DFT results

Q: What does r2SCAN give for Ru4CaB4 in P4_2/n?
A: The plasma frequency is 2.22 eV, the rms Fermi velocity is 1.71 ×10⁵ m/s, the resistivity times mean free path is 19.0 ×10⁻¹⁶ Ω m², the lowest plasma frequency is 1.98 eV, the highest plasma frequency is 2.62 eV and the resistivity times mean free path along best axis is 14.9 ×10⁻¹⁶ Ω m².

Q: What does r2SCAN give for MnMoLa2Si2C in Cm?
A: The plasma frequency is 1.36 eV, the rms Fermi velocity is 1.62 ×10⁵ m/s, the resistivity times mean free path is 45.4 ×10⁻¹⁶ Ω m², the lowest plasma frequency is 1.21 eV, the highest plasma frequency is 1.47 eV and the resistivity times mean free path along best axis is 41.1 ×10⁻¹⁶ Ω m².

Task: estimate the r2SCAN result for BiPdBa4 in C2/c.
Answer: plasma frequency 1.35 eV, rms Fermi velocity 2.26 ×10⁵ m/s, resistivity times mean free path 65.3 ×10⁻¹⁶ Ω m², lowest plasma frequency 1.09 eV, highest plasma frequency 1.50 eV and resistivity times mean free path along best axis 52.7 ×10⁻¹⁶ Ω m²

Task: estimate the r2SCAN result for CaAg5In in I-4m2.
Answer: plasma frequency 5.12 eV, rms Fermi velocity 6.78 ×10⁵ m/s, resistivity times mean free path 14.5 ×10⁻¹⁶ Ω m², lowest plasma frequency 4.93 eV, highest plasma frequency 5.21 eV and resistivity times mean free path along best axis 14.5 ×10⁻¹⁶ Ω m²

Task: estimate the r2SCAN result for Cu3Pd4Si in I4/mmm.
Answer: plasma frequency 5.59 eV, rms Fermi velocity 7.35 ×10⁵ m/s, resistivity times mean free path 12.1 ×10⁻¹⁶ Ω m², lowest plasma frequency 5.12 eV, highest plasma frequency 5.82 eV and resistivity times mean free path along best axis 10.7 ×10⁻¹⁶ Ω m²

Q: What does r2SCAN give for Al2ZrB6 in P6/mmm?
A: The plasma frequency is 5.49 eV, the rms Fermi velocity is 8.30 ×10⁵ m/s, the resistivity times mean free path is 14.3 ×10⁻¹⁶ Ω m², the lowest plasma frequency is 4.59 eV, the highest plasma frequency is 6.95 eV and the resistivity times mean free path along best axis is 9.12 ×10⁻¹⁶ Ω m².

Task: estimate the r2SCAN result for Al4Zn3Ag2 in P3m1.
Answer: plasma frequency 6.84 eV, rms Fermi velocity 9.92 ×10⁵ m/s, resistivity times mean free path 11.3 ×10⁻¹⁶ Ω m², lowest plasma frequency 6.28 eV, highest plasma frequency 7.11 eV and resistivity times mean free path along best axis 9.97 ×10⁻¹⁶ Ω m²

Task: estimate the r2SCAN result for SnInRh4Ba2 in P-3m1.
Answer: plasma frequency 3.04 eV, rms Fermi velocity 4.71 ×10⁵ m/s, resistivity times mean free path 29.3 ×10⁻¹⁶ Ω m², lowest plasma frequency 0.53 eV, highest plasma frequency 3.70 eV and resistivity times mean free path along best axis 19.8 ×10⁻¹⁶ Ω m²

Q: What does r2SCAN give for AuPd4Sr2Sb3 in P-4m2?
A: The plasma frequency is 4.35 eV, the rms Fermi velocity is 6.17 ×10⁵ m/s, the resistivity times mean free path is 16.7 ×10⁻¹⁶ Ω m², the lowest plasma frequency is 3.47 eV, the highest plasma frequency is 4.73 eV and the resistivity times mean free path along best axis is 14.0 ×10⁻¹⁶ Ω m².

Q: What does r2SCAN give for CaLa5 in P-62m?
A: The plasma frequency is 1.76 eV, the rms Fermi velocity is 1.80 ×10⁵ m/s, the resistivity times mean free path is 30.5 ×10⁻¹⁶ Ω m², the lowest plasma frequency is 1.60 eV, the highest plasma frequency is 2.04 eV and the resistivity times mean free path along best axis is 23.8 ×10⁻¹⁶ Ω m².

Task: estimate the r2SCAN result for SnPd2Er in Fm-3m.
Answer: plasma frequency 4.76 eV, rms Fermi velocity 6.19 ×10⁵ m/s and resistivity times mean free path 14.1 ×10⁻¹⁶ Ω m²

Q: What does r2SCAN give for TiPtAuAl in F-43m?
A: The plasma frequency is 4.60 eV, the rms Fermi velocity is 4.70 ×10⁵ m/s and the resistivity times mean free path is 11.4 ×10⁻¹⁶ Ω m².

Q: What does r2SCAN give for WV2Si6 in C222?
A: The plasma frequency is 2.30 eV, the rms Fermi velocity is 2.72 ×10⁵ m/s, the resistivity times mean free path is 30.2 ×10⁻¹⁶ Ω m², the lowest plasma frequency is 1.76 eV, the highest plasma frequency is 3.11 eV and the resistivity times mean free path along best axis is 19.6 ×10⁻¹⁶ Ω m².

Q: What does r2SCAN give for Cu3La2Ge5 in Ibam?
A: The plasma frequency is 4.43 eV, the rms Fermi velocity is 7.15 ×10⁵ m/s, the resistivity times mean free path is 19.0 ×10⁻¹⁶ Ω m², the lowest plasma frequency is 3.15 eV, the highest plasma frequency is 5.00 eV and the resistivity times mean free path along best axis is 15.1 ×10⁻¹⁶ Ω m².

Q: What does r2SCAN give for CuPtRh6 in C2/m?
A: The plasma frequency is 4.12 eV, the rms Fermi velocity is 2.75 ×10⁵ m/s, the resistivity times mean free path is 8.95 ×10⁻¹⁶ Ω m², the lowest plasma frequency is 3.74 eV, the highest plasma frequency is 4.34 eV and the resistivity times mean free path along best axis is 8.29 ×10⁻¹⁶ Ω m².

Task: estimate the r2SCAN+rVV10 result for TaS3 in P2_1/m.
Answer: plasma frequency 5.09 eV, rms Fermi velocity 9.02 ×10⁵ m/s, resistivity times mean free path 19.4 ×10⁻¹⁶ Ω m², lowest plasma frequency 1.31 eV, highest plasma frequency 8.06 eV and resistivity times mean free path along best axis 9.17 ×10⁻¹⁶ Ω m²

Q: What does r2SCAN give for Y4PdAu3 in Pmm2?
A: The plasma frequency is 3.75 eV, the rms Fermi velocity is 4.43 ×10⁵ m/s, the resistivity times mean free path is 16.7 ×10⁻¹⁶ Ω m², the lowest plasma frequency is 2.83 eV, the highest plasma frequency is 4.23 eV and the resistivity times mean free path along best axis is 13.2 ×10⁻¹⁶ Ω m².

Task: estimate the r2SCAN result for NbSc5C4 in C2/m.
Answer: plasma frequency 1.95 eV, rms Fermi velocity 2.59 ×10⁵ m/s, resistivity times mean free path 37.9 ×10⁻¹⁶ Ω m², lowest plasma frequency 1.49 eV, highest plasma frequency 2.30 eV and resistivity times mean free path along best axis 28.1 ×10⁻¹⁶ Ω m²

Q: What does r2SCAN give for Zn2Pt3Pd2 in C2/m?
A: The plasma frequency is 4.54 eV, the rms Fermi velocity is 4.71 ×10⁵ m/s, the resistivity times mean free path is 12.6 ×10⁻¹⁶ Ω m², the lowest plasma frequency is 4.14 eV, the highest plasma frequency is 5.22 eV and the resistivity times mean free path along best axis is 9.84 ×10⁻¹⁶ Ω m².

Task: estimate the r2SCAN result for PtNb2Ta5 in C2/m.
Answer: plasma frequency 4.40 eV, rms Fermi velocity 4.17 ×10⁵ m/s, resistivity times mean free path 11.5 ×10⁻¹⁶ Ω m², lowest plasma frequency 4.12 eV, highest plasma frequency 4.64 eV and resistivity times mean free path along best axis 10.4 ×10⁻¹⁶ Ω m²

Task: estimate the r2SCAN result for HfNiCu in Cmcm.
Answer: plasma frequency 4.83 eV, rms Fermi velocity 5.29 ×10⁵ m/s, resistivity times mean free path 11.9 ×10⁻¹⁶ Ω m², lowest plasma frequency 4.17 eV, highest plasma frequency 5.54 eV and resistivity times mean free path along best axis 9.78 ×10⁻¹⁶ Ω m²

Q: What does r2SCAN give for Zn5ScLa4 in P4/mmm?
A: The plasma frequency is 3.19 eV, the rms Fermi velocity is 3.09 ×10⁵ m/s, the resistivity times mean free path is 18.1 ×10⁻¹⁶ Ω m², the lowest plasma frequency is 1.68 eV, the highest plasma frequency is 3.73 eV and the resistivity times mean free path along best axis is 13.7 ×10⁻¹⁶ Ω m².

Task: estimate the r2SCAN result for Ga3PdZr2 in Cm.
Answer: plasma frequency 3.39 eV, rms Fermi velocity 4.30 ×10⁵ m/s, resistivity times mean free path 18.9 ×10⁻¹⁶ Ω m², lowest plasma frequency 3.07 eV, highest plasma frequency 3.93 eV and resistivity times mean free path along best axis 14.5 ×10⁻¹⁶ Ω m²

Q: What does r2SCAN+rVV10 give for DySb in Pm-3m?
A: The plasma frequency is 3.91 eV, the rms Fermi velocity is 5.68 ×10⁵ m/s and the resistivity times mean free path is 19.7 ×10⁻¹⁶ Ω m².

Q: What does r2SCAN give for Rh6Ca2SrP6 in Immm?
A: The plasma frequency is 2.53 eV, the rms Fermi velocity is 2.71 ×10⁵ m/s, the resistivity times mean free path is 23.9 ×10⁻¹⁶ Ω m², the lowest plasma frequency is 2.24 eV, the highest plasma frequency is 2.82 eV and the resistivity times mean free path along best axis is 20.1 ×10⁻¹⁶ Ω m².

Q: What does r2SCAN give for In3Zn4AgSr2 in P-4m2?
A: The plasma frequency is 5.00 eV, the rms Fermi velocity is 6.83 ×10⁵ m/s, the resistivity times mean free path is 15.1 ×10⁻¹⁶ Ω m², the lowest plasma frequency is 4.32 eV, the highest plasma frequency is 5.31 eV and the resistivity times mean free path along best axis is 13.2 ×10⁻¹⁶ Ω m².

Task: estimate the r2SCAN result for CdCoHo4 in F-43m.
Answer: plasma frequency 1.77 eV, rms Fermi velocity 1.96 ×10⁵ m/s and resistivity times mean free path 33.0 ×10⁻¹⁶ Ω m²

Task: estimate the r2SCAN result for InZn2V in P4/mmm.
Answer: plasma frequency 3.04 eV, rms Fermi velocity 4.09 ×10⁵ m/s, resistivity times mean free path 24.0 ×10⁻¹⁶ Ω m², lowest plasma frequency 2.78 eV, highest plasma frequency 3.51 eV and resistivity times mean free path along best axis 19.7 ×10⁻¹⁶ Ω m²

Task: estimate the r2SCAN result for IrPt2Zn6 in C2/m.
Answer: plasma frequency 5.97 eV, rms Fermi velocity 9.13 ×10⁵ m/s, resistivity times mean free path 12.8 ×10⁻¹⁶ Ω m², lowest plasma frequency 4.89 eV, highest plasma frequency 7.15 eV and resistivity times mean free path along best axis 9.14 ×10⁻¹⁶ Ω m²

Task: estimate the r2SCAN result for FeCr in Cmme.
Answer: plasma frequency 4.58 eV, rms Fermi velocity 3.66 ×10⁵ m/s, resistivity times mean free path 9.37 ×10⁻¹⁶ Ω m², lowest plasma frequency 1.80 eV, highest plasma frequency 5.57 eV and resistivity times mean free path along best axis 6.51 ×10⁻¹⁶ Ω m²

Q: What does r2SCAN+rVV10 give for PtBa2SbN in P4/mmm?
A: The plasma frequency is 4.29 eV, the rms Fermi velocity is 8.58 ×10⁵ m/s, the resistivity times mean free path is 23.0 ×10⁻¹⁶ Ω m², the lowest plasma frequency is 0.77 eV, the highest plasma frequency is 7.35 eV and the resistivity times mean free path along best axis is 7.88 ×10⁻¹⁶ Ω m².

Task: estimate the r2SCAN result for SnIr2Ca2 in Immm.
Answer: plasma frequency 3.85 eV, rms Fermi velocity 5.47 ×10⁵ m/s, resistivity times mean free path 19.6 ×10⁻¹⁶ Ω m², lowest plasma frequency 2.93 eV, highest plasma frequency 4.46 eV and resistivity times mean free path along best axis 16.4 ×10⁻¹⁶ Ω m²